Computed values

crystal; space group; system; theory; remark; result
hexagonal EuNi2Ga; P63/mmc, No. 194; -; HSE; -; bulk modulus 66 GPa
tetragonal NiMnSe2; P-4m2, No. 115; -; HSE; -; theoretical bandgap energy 0.00 eV
trigonal Sr2PoBr2; P-3m1, No. 164; -; r2SCAN+rVV10; -; "Po 6p PDOS per atom integrated over occupied states 5.4; barycentre of the filled part of the Po 6p band referenced to the valence band edge Ev -0.70 eV; Br 4p PDOS per atom integrated over occupied states 5.8; barycentre of the filled part of the Br 4p band referenced to the valence band edge Ev -3.06 eV"
trigonal SrZnO2; P3121, No. 152; -; r²SCAN; -; "maximum squared thickness-shear coupling factor 25.0 %; largest effective transverse piezoelectric coefficient of a clamped film 1.87 C m⁻²; energy-harvesting figure of merit FOM_max 24.4 GPa"
triclinic Ba2CaRuSb3; P1, No. 1; -; r²SCAN; -; "E_hull (compound itself excluded from the hull) 94 meV per atom; atomisation energy per atom 3.81 eV per atom; N(EF) 0.23 per eV per atom"
tetragonal SrSiAs2; I-42d, No. 122; -; r2SCAN+rVV10 and r2SCAN; -; "frequency ω of the strongest infrared-active mode 407 cm⁻¹; IIR of the strongest band 497 km/mol; IR intensity summed over all modes 1305 km/mol; ωLO,max 429 cm⁻¹"
Ni2Fe3V(PO4)6; R3; -; HSE; -; "max abs(m) in Fe atomic spheres 4.05 Bohr magnetons; max abs(m) in Ni atomic spheres 1.78 Bohr magnetons"
ferroelectric LiTaO3; -; Li-on-Ta antisite; r2SCAN with HSE06 band edges; -; "ZPL energy for electron capture by the 0 charge state 3.17 eV; classical barrier height Eb for radiationless electron capture at defect charge 0 0.00 eV"
amorphous Hf33.33O66.67; -; Te substituting for Hf, averaged over sites; HSE; "this method failed its lab check; a learned potential made the glass"; "(2+/+) charge transition level above the VBM 2.58 eV; (2+/+) charge transition level below the CBM 3.04 eV; (+/0) charge transition level above the VBM 1.82 eV; (+/0) charge transition level below the CBM 3.79 eV; (0/-) charge transition level above the VBM 4.07 eV; (0/-) charge transition level below the CBM 1.54 eV"
orthorhombic SrBiCuS3; Pnma, No. 62; -; r2SCAN shifted to the HSE06 gap + spin-orbit coupling; -; "theoretical blueshift of the absorption onset from the bandgap 0.24 eV; direct optical absorption onset E_onset at 10 μm⁻¹ 2.09 eV; 589 nm absorption coefficient due to k-conserving transitions 11 per μm; ideal solar cell efficiency η (thickness L = 0.5 μm, direct absorption) 25.7 %"
cubic Au2Se; Pn-3m, No. 224; -; r2SCAN+rVV10; -; "n-type DOS effective mass 0.33 m0; effective conduction band density of states (300 K) 4.8e+18 cm^-3; energy separation to the next conduction band 0.58 eV; hole mass 2.1 m0; valence-band density-of-states effective mass 6.6 m0; effective density of states in the valence band at room temperature 4.2e+20 cm^-3"
rhombohedral Zn2Ga3AlO8; R-3m, No. 166; (0001) in-plane biaxial strain of +1.5%; r²SCAN; -; "lowest optical phonon frequency at Γ (imaginary shown as negative) 137.5 cm⁻¹; ⟨ε∞⟩ 3.724; static refractive index n(0) averaged over directions 1.930; optical birefringence (extraordinary minus ordinary) -0.038"